Calculated properties

Formula, Symmetry, Functional, Result
AuAlSe2, No. 12, HISS, unit-cell volume 181.2 Å³; number of formula units Z 2; volume per atom 22.65 Å³
ZnSiBi2, I-42d, r2SCAN+rVV10, unit cell volume 481.9 Å³; number of formula units Z 4